Within Boltzmann equation in r2SCAN+rVV10, TlSbSe2 in P21/c (temperature: 300) is found to have a mean lattice thermal conductivity in r2SCAN with dispersion forces at 300 K of 0.43 W/(m K), a lattice thermal conductivity in its worst direction at 300 K by the Boltzmann equation in r2SCAN of 0.31 W/(m K), a ratio of the best direction's lattice thermal conductivity to the worst's at 300 K by the Boltzmann equation in r2SCAN of 1.89, a mean width of the phonons, as a share of their frequency, at 300 K by the Boltzmann equation in r2SCAN of 5.51 % and a share of the lattice thermal conductivity that is tunnelling between modes at 300 K by the Boltzmann equation in r2SCAN of 28.79 %.

Within Boltzmann equation in r2SCAN+rVV10, GaInSe₃ in #169 (temperature: 300) is found to have a mean lattice thermal conductivity in r2SCAN with dispersion forces at 300 K of 1.8 W/(m K), a lattice thermal conductivity in its worst direction at 300 K by the Boltzmann equation in r2SCAN of 1.72 W/(m K), a ratio of the best direction's lattice thermal conductivity to the worst's at 300 K by the Boltzmann equation in r2SCAN of 1.14, a mean width of the phonons, as a share of their frequency, at 300 K by the Boltzmann equation in r2SCAN of 2.00 % and a share of the lattice thermal conductivity that is tunnelling between modes at 300 K by the Boltzmann equation in r2SCAN of 9.00 %.

Within Boltzmann equation in r2SCAN+rVV10, SnZnN₂ in #26 (temperature: 300) is found to have a mean lattice thermal conductivity in r2SCAN with dispersion forces at 300 K of 56.3 W/(m K), a lattice thermal conductivity in its worst direction at 300 K by the Boltzmann equation in r2SCAN of 49.11 W/(m K), a ratio of the best direction's lattice thermal conductivity to the worst's at 300 K by the Boltzmann equation in r2SCAN of 1.33, a mean width of the phonons, as a share of their frequency, at 300 K by the Boltzmann equation in r2SCAN of 0.37 % and a share of the lattice thermal conductivity that is tunnelling between modes at 300 K by the Boltzmann equation in r2SCAN of 0.16 %.